Compound	Space group	System	Functional	Remark	Result
tetragonal Cs₂HgTe₂	I4/mmm	-	r2SCAN+rVV10	-	mean Bader charge (Cs) 0.79 e; mean Bader charge (Hg) -0.03 e; mean Bader charge (Te) -0.78 e
interface between ZrSi₂ and Si(001), with Au segregation	-	-	r2SCAN with HSE06 band edges	this method failed its lab check	electron barrier 0.36 eV; hole barrier 0.75 eV
cubic ScIrCoAl	F4̄3m	-	r²SCAN	without LO-TO splitting	highest zone-center phonon frequency 326 cm⁻¹
monoclinic Sr₃Rh₂Bi₄	C2/m	-	r2SCAN+rVV10	-	mean Bader basin volume (Sr) 20.6 Å³; mean Bader basin volume (Rh) 23.1 Å³; mean Bader basin volume (Bi) 37.6 Å³
cubic MgNi₄Au	F4̄3m	-	r²SCAN	-	plasma frequency 4.43 eV; rms Fermi velocity 3.75 ×10⁵ m/s; resistivity times mean free path 10.6 ×10⁻¹⁶ Ω m²; spin polarisation of current 14 %
GeS2	I-42d	-	r²SCAN	signs depend on the cell's orientation	ions' part of the Pockels coefficient (r41) -1.10 pm/V; ions' part of the Pockels coefficient (r63) -0.74 pm/V
Zr2WMo	P4mm	-	PET-OMat-S (machine-learned potential)	-	elastic constant C44 51.41 GPa; Poisson's ratio (Hill average) 0.329; longitudinal speed of sound in a polycrystal 4.453 km/s; transverse speed of sound in a polycrystal 2.248 km/s; elastic Debye temperature 280.4 K
monoclinic Rb₂YScTe₄	P2/m	Mg_Sc center	r2SCAN+rVV10 with HSE06 band edges	-	transition level above valence band (0/-1) 0.04 eV; transition level below conduction band (0/-1) 1.72 eV
hexagonal Sc₁₀Ga₃Sb₃	P6̄2m	-	GGA-PBEsol	-	volume 21.2 Å³ per atom
tetragonal Li₃SbSe₄	I4̄2m	keeping the Li₃SbS₄ lattice	GGA-PBEsol	without LO-TO splitting	highest zone-center phonon frequency 471 cm⁻¹
monoclinic ZnFeSi₂O₆	C2/c	-	r2SCAN+U	-	mean on site force constant (Zn) 198 N/m; mean on site force constant (Fe) 165 N/m; mean on site force constant (Si) 731 N/m; mean on site force constant (O) 329 N/m
Ba2SrCa	F-43m	-	r²SCAN	-	nearest neighbours (Ba–Ba) 4.17 Å; nearest neighbours (Ba–Ca) 4.17 Å; nearest neighbours (Ba–Sr) 4.17 Å